## FeB2O4 in P-1, temp. 600 K
r²SCAN+U results
lattice thermal conductivity along the a axis within a single 100 nm grain: 8.7 W m-1 K-1
grain-interior phonon thermal conductivity parallel to b at 100 nm grain size: 4.6 W m-1 K-1
c-axis κph within one 100 nm crystallite: 4.5 W m-1 K-1

## La3SiN4F in Pnma, temp. 300 K
r2SCAN results
lattice thermal conductivity along the a axis within a single 100 nm grain: 2.2 W m-1 K-1
grain-interior phonon thermal conductivity parallel to b at 100 nm grain size: 1.9 W m-1 K-1
c-axis κph within one 100 nm crystallite: 1.7 W m-1 K-1

## MgCd2Te3 in Cc, temp. 300 K
r²SCAN+rVV10 results
lattice thermal conductivity along the a axis within a single 100 nm grain: 1.6 W m-1 K-1
grain-interior phonon thermal conductivity parallel to b at 100 nm grain size: 1.5 W m-1 K-1
c-axis κph within one 100 nm crystallite: 1.6 W m-1 K-1

## Cu3AsS4 in Pmn21, temp. 300 K
r2SCAN results
lattice thermal conductivity along the a axis within a single 100 nm grain: 2.4 W m-1 K-1
grain-interior phonon thermal conductivity parallel to b at 100 nm grain size: 2.2 W m-1 K-1
c-axis κph within one 100 nm crystallite: 2.6 W m-1 K-1

## hexagonal cerium(III) oxide, temp. 300 K
r²SCAN+U results
lattice thermal conductivity along the a axis within a single 100 nm grain: 3.1 W m-1 K-1
grain-interior phonon thermal conductivity parallel to b at 100 nm grain size: 3.1 W m-1 K-1
c-axis κph within one 100 nm crystallite: 2.9 W m-1 K-1

## Sr3B2Se6 in C2/c, temp. 600 K
r²SCAN+rVV10 results
lattice thermal conductivity along the a axis within a single 100 nm grain: 0.67 W m-1 K-1
grain-interior phonon thermal conductivity parallel to b at 100 nm grain size: 0.62 W m-1 K-1
c-axis κph within one 100 nm crystallite: 0.55 W m-1 K-1

## Sr5Mn5O13 in P4/m, temp. 300 K
r²SCAN+U results
lattice thermal conductivity along the a axis within a single 100 nm grain: 2.6 W m-1 K-1
grain-interior phonon thermal conductivity parallel to b at 100 nm grain size: 2.6 W m-1 K-1
c-axis κph within one 100 nm crystallite: 4.1 W m-1 K-1

## Mn2VSe4 in C2/m, temp. 600 K
r2SCAN results
remark: metallic, and in good metals electrons carry most of the heat; the lattice part leaves out scattering by electrons, so may be too high
lattice thermal conductivity along the a axis within a single 100 nm grain: 1.1 W m-1 K-1
grain-interior phonon thermal conductivity parallel to b at 100 nm grain size: 1.2 W m-1 K-1
c-axis κph within one 100 nm crystallite: 0.90 W m-1 K-1

## Cu3PtO6 in R3, temp. 300 K
r2SCAN results
lattice thermal conductivity along the a axis within a single 100 nm grain: 6.2 W m-1 K-1
grain-interior phonon thermal conductivity parallel to b at 100 nm grain size: 6.2 W m-1 K-1
c-axis κph within one 100 nm crystallite: 5.9 W m-1 K-1

## Ti3Sn7O20 in Cmmm, temp. 300 K
r2SCAN results
lattice thermal conductivity along the a axis within a single 100 nm grain: 9.6 W m-1 K-1
grain-interior phonon thermal conductivity parallel to b at 100 nm grain size: 9.1 W m-1 K-1
c-axis κph within one 100 nm crystallite: 9.3 W m-1 K-1

## CoPt3O8 in R-3m, temp. 600 K
r²SCAN+rVV10 results
lattice thermal conductivity along the a axis within a single 100 nm grain: 30 W m-1 K-1
grain-interior phonon thermal conductivity parallel to b at 100 nm grain size: 30 W m-1 K-1
c-axis κph within one 100 nm crystallite: 1.4 W m-1 K-1

## NaFeMo2O8 in C2/c, at 300 K
r²SCAN+U results
c-axis κph within one 100 nm crystallite: 0.84 W m-1 K-1

## SrZnB2O5 in C2, temp. 300 K
r2SCAN results
lattice thermal conductivity along the a axis within a single 100 nm grain: 3.1 W m-1 K-1
grain-interior phonon thermal conductivity parallel to b at 100 nm grain size: 2.2 W m-1 K-1
c-axis κph within one 100 nm crystallite: 1.7 W m-1 K-1

## CuGa5S8 in P-42m, temp. 600 K
r2SCAN results
lattice thermal conductivity along the a axis within a single 100 nm grain: 3.0 W m-1 K-1
grain-interior phonon thermal conductivity parallel to b at 100 nm grain size: 3.0 W m-1 K-1
c-axis κph within one 100 nm crystallite: 1.7 W m-1 K-1